Computed values

Crystal	Space group	Functional	Mean on-site force constant Φii of Ca [N/m]	Mean on-site force constant Φii of Nb [N/m]	Mean on-site force constant Φii of N [N/m]
Ca2NbN3	Cmc21, no. 36	r2SCAN	138	549	221